AuAsTe [No. 29] by r2SCAN+SOC (remark: The undoped crystal's own electrons and holes change the coefficient by 10 μV/K or more up to 10¹⁸ per cm³ at 600 K and up to 10¹⁹ at 900 K, and the second set's often at heavier doping and lower temperature too. Those values, of which some even have their sign reversed, hang on the gap, and on giving electrons and holes the same relaxation time. r2SCAN usually makes a gap too narrow. HSE06 gives these bands a gap of 0.72 eV) → intrinsic thermopower at 300 K with a scattering rate proportional to the density of states -560 uV/K, intrinsic thermopower at 600 K with a scattering rate proportional to the density of states -342 uV/K, intrinsic thermopower at 900 K with a scattering rate proportional to the density of states -226 uV/K
MgHgSn2As4 [I-4] by r2SCAN+SOC (remark: The undoped crystal's own electrons and holes change the coefficient by 10 μV/K or more up to 10¹⁸ per cm³ at 300 K, up to 10¹⁹ at 600 K and up to 10²⁰ at 900 K, and the second set's often at heavier doping and lower temperature too. Those values, of which some even have their sign reversed, hang on the gap, and on giving electrons and holes the same relaxation time. r2SCAN usually makes a gap too narrow. HSE06 gives these bands a gap of 0.41 eV) → intrinsic thermopower at 300 K with a scattering rate proportional to the density of states -123 uV/K, intrinsic thermopower at 600 K with a scattering rate proportional to the density of states -57 uV/K, intrinsic thermopower at 900 K with a scattering rate proportional to the density of states -41 uV/K
YP$_5$ [No. 11] by r2SCAN+SOC (remark: The undoped crystal's own electrons and holes change the coefficient by 10 μV/K or more up to 10¹⁹ per cm³ at 600 K and up to 10²⁰ at 900 K, and the second set's often at heavier doping and lower temperature too. Those values, of which some even have their sign reversed, hang on the gap, and on giving electrons and holes the same relaxation time. r2SCAN usually makes a gap too narrow. HSE06 gives these bands a gap of 0.70 eV) → intrinsic thermopower at 600 K with a scattering rate proportional to the density of states -229 uV/K, intrinsic thermopower at 900 K with a scattering rate proportional to the density of states -209 uV/K
SrYAgTe$_2$Se [No. 63] by HSE06+SOC → intrinsic thermopower at 900 K with a scattering rate proportional to the density of states -118 uV/K
Cu$_2$BeSiTe$_4$ [No. 121] by HSE06+SOC → intrinsic thermopower at 300 K with a scattering rate proportional to the density of states 280 uV/K, intrinsic thermopower at 600 K with a scattering rate proportional to the density of states -2 uV/K, intrinsic thermopower at 900 K with a scattering rate proportional to the density of states -26 uV/K
CeMg2Si2-type BaPd$_2$As$_2$ by r2SCAN+SOC (remark: The undoped crystal's own electrons and holes change the coefficient by 10 μV/K or more up to 10²¹ per cm³ at 300 K, up to 10²¹ at 600 K and up to 10²¹ at 900 K, and the second set's often at heavier doping and lower temperature too. Those values, of which some even have their sign reversed, hang on the overlap, and on giving electrons and holes the same relaxation time. r2SCAN can close a real gap) → intrinsic thermopower at 300 K with a scattering rate proportional to the density of states -23 uV/K, intrinsic thermopower at 600 K with a scattering rate proportional to the density of states -37 uV/K, intrinsic thermopower at 900 K with a scattering rate proportional to the density of states -45 uV/K
Sr$_3$BiN [No. 221] by HSE06+SOC → intrinsic thermopower at 300 K with a scattering rate proportional to the density of states 629 uV/K, intrinsic thermopower at 600 K with a scattering rate proportional to the density of states 330 uV/K, intrinsic thermopower at 900 K with a scattering rate proportional to the density of states 211 uV/K
LiBaGe$_2$ [No. 62] by HSE06+SOC → intrinsic thermopower at 300 K with a scattering rate proportional to the density of states 15 uV/K, intrinsic thermopower at 600 K with a scattering rate proportional to the density of states 20 uV/K, intrinsic thermopower at 900 K with a scattering rate proportional to the density of states 20 uV/K
Ba3Mg2Sb4 [C2/m] by HSE06+SOC → intrinsic thermopower at 600 K with a scattering rate proportional to the density of states -15 uV/K, intrinsic thermopower at 900 K with a scattering rate proportional to the density of states -32 uV/K
Ta$_2$Rh$_2$GaSb [No. 122] by HSE06+SOC → intrinsic thermopower at 600 K with a scattering rate proportional to the density of states -859 uV/K, intrinsic thermopower at 900 K with a scattering rate proportional to the density of states -656 uV/K
chalcopyrite BeSiAs2 [I-42d] by r2SCAN+SOC → intrinsic thermopower at 600 K with a scattering rate proportional to the density of states 215 uV/K, intrinsic thermopower at 900 K with a scattering rate proportional to the density of states 115 uV/K
layered LiRhO$_2$ by r2SCAN+SOC → intrinsic thermopower at 900 K with a scattering rate proportional to the density of states -984 uV/K